Computed values

Crystal & Symmetry & System & Method & Remark & Result \\
\hline
CoH$_{12}$IrY$_2$ & #166 & (10$\bar{1}$4) surface plane, nonmagnetic calculation & r2SCAN & - & surface energy γ 0.38 J m⁻² \\
CoRhSiTi & #216 & - & r2SCAN + spin-orbit coupling & - & orbital magnetic moment of titanium with spins along the a axis 0.007 μB; orbital magnetic moment of cobalt with spins along the a axis 0.034 μB; orbital magnetic moment of rhodium with spins along the a axis 0.006 μB \\
amorphous HfO2 & - & Te on Hf's site, mean over sites & HSE06 & this method failed its lab check; a learned potential made the glass & (+2/+1) double donor level above the valence band 2.58 eV; (+2/+1) double donor level below the conduction band 3.04 eV; (+1/0) donor level above the valence band 1.82 eV; (+1/0) donor level below the conduction band 3.79 eV; (0/-1) acceptor level above the valence band 4.07 eV; (0/-1) acceptor level below the conduction band 1.54 eV \\
Ni$_x$Cu$_{1-x}$O (x = 0.75) & #225 & disordered solid solution & HSE06 & - & calculated band-gap energy 2.67 eV \\
Au$_5$LaS$_4$ & #2 & - & PET-MAD-S 1.6 (machine-learned potential) & - & incompressibility 29 GPa \\
GdInPt$_2$ & #194 & - & r2SCAN & - & hyperbolic bandwidth 0.00 eV; interband ε$_2$ averaged over 800–2500 nm 36 \\
F$_3$K$_3$O$_4$Ti & #63 & - & r2SCAN & - & G 19.3 GPa; tensile modulus 49.8 GPa; Poisson's ratio σ 0.29; ρ 2.81 g/cm3; B 39.2 GPa; universal elastic anisotropy index 0.45 \\
KOH·H$_2$O & #14 & - & r2SCAN & - & electron polaron coupling constant α 3.52; electron polaron binding energy 190 meV; polaron effective mass m*$_p$ (electron) 1.1 m₀; α$_h$ 12.0; mean longitudinal optical phonon energy 51 meV \\
HfInTi$_4$ & #65 & - & r2SCAN & - & N(E$_F$) 0.91 per eV per atom \\
Ba$_3$BiO$_9$Sb$_2$ & #164 & - & r2SCAN & - & ε$_2$^inter(3 eV) 1.4; ε$_2$^inter(5 eV) 2.8 \\
LaNi$_2$Sn & #51 & - & r2SCAN & - & elastic modulus c$_{11}$ 132 GPa; elastic modulus c$_{12}$ 65.7 GPa; elastic modulus c$_{13}$ 42.9 GPa; elastic modulus c$_{22}$ 150 GPa; elastic modulus c$_{23}$ 48.1 GPa; elastic modulus c$_{33}$ 112 GPa \\
Co$_2$CrMoTi$_4$ & #123 & superlattice with a 1 + 1 repeat & HSE06 & - & total magnetic moment per atom 0.46 μB per atom \\
orthorhombic lanthanum dititanate & #36 & - & r2SCAN & - & occupation n_2p per O atom 4.8; occupied O 2p band center relative to the valence band maximum -1.92 eV \\
CoHfMgRh & #216 & - & r2SCAN & - & slope of ln(magnetic moment) vs. ln(volume) 2.97; B 137 GPa \\
CdIn$_2$O$_6$Si & #146 & R3 atomic arrangement with 62% mixed pairs & PBEsol & - & relative energy E$_{rel}$ (reference: R$\bar{3}$ ordering) -5.085 meV atom⁻¹ \\
HfZr5P6 & C2/m & - & r2SCAN & - & lightness (L*) 67; a* coordinate in CIELAB color space 2; colour coordinate b* -4; C* (CIELAB color) 4 \\